Computed values

When hexagonal antiperovskite Ba3SbN [P6_3/mmc] is calculated with r²SCAN+rVV10 and r²SCAN, the Frohlich constant for electrons is 1.21, the Eb (electron polaron) is 33 meV, the electron effective mass including polaronic renormalisation is 0.46 m₀, the Fröhlich coupling constant α for holes is 1.02, the hole polaron stabilization energy is 27 meV and the effective mass of the hole polaron is 0.33 m₀.

We ran r2SCAN on YBi3O6 [R-3] and found that its Frohlich constant for electrons is 3.20, its Eb (electron polaron) is 161 meV, its electron effective mass including polaronic renormalisation is 2.4 m₀ and its mean longitudinal optical phonon energy is 48 meV.

When KAsO3 [P-1] is calculated with r2SCAN, the Frohlich constant for electrons is 4.27, the Eb (electron polaron) is 153 meV, the electron effective mass including polaronic renormalisation is 1.7 m₀ and the mean longitudinal optical phonon energy is 34 meV.

When SrMgGe [Pnma] is calculated with r2SCAN, the Frohlich constant for electrons is 0.451, the Eb (electron polaron) is 9.8 meV and the mean longitudinal optical phonon energy is 22 meV.

When RbSbS2 [P-1] is calculated with r²SCAN+rVV10 and r²SCAN, the Frohlich constant for electrons is 3.60, the Eb (electron polaron) is 82 meV, the Fröhlich coupling constant α for holes is 6.80 and the mean longitudinal optical phonon energy is 21 meV.

When Sc3RhS6 [R-3] is calculated with r2SCAN, the Frohlich constant for electrons is 0.743, the Eb (electron polaron) is 31 meV, the electron effective mass including polaronic renormalisation is 1.1 m₀ and the mean longitudinal optical phonon energy is 41 meV.

When MgAl2O4 spinel [Fd-3m] is calculated with r2SCAN, the Frohlich constant for electrons is 1.61, the Eb (electron polaron) is 165 meV, the electron effective mass including polaronic renormalisation is 0.54 m₀, the Fröhlich coupling constant α for holes is 7.18 and the mean longitudinal optical phonon energy is 100 meV.

When CsLi2BS3 [Pnma] is calculated with r2SCAN, the Frohlich constant for electrons is 4.54, the Eb (electron polaron) is 112 meV, the electron effective mass including polaronic renormalisation is 4.0 m₀, the Fröhlich coupling constant α for holes is 6.62 and the mean longitudinal optical phonon energy is 23 meV.